Calculated properties

- layered CoLiO₂ (space group R3̄m, No. 166), +0.75% biaxial strain in the (0001) plane: RPBE E(ε) − E(0) 1.104 meV per atom, direction-averaged in-plane stress σip (positive for tension) 2.692 GPa
- rhombohedral Al₄C₃, +2.25% uniaxial strain along [0001]: DFT-LDA E(ε) − E(0) 6.250 meV per atom, applied uniaxial stress (σ > 0 for tension) 7.858 GPa
- WC-type CMo, -1% uniaxial strain along [0001]: MACE-MPA-0 (machine-learned potential) E(ε) − E(0) 1.866 meV per atom, applied uniaxial stress (σ > 0 for tension) -5.749 GPa
- ordered Ga₀.₅Al₀.₅P (space group P4̄m2, No. 115), +2% biaxial strain in the (001) plane: GFN1-xTB (tight binding) E(ε) − E(0) 5.445 meV per atom, direction-averaged in-plane stress σip (positive for tension) 1.952 GPa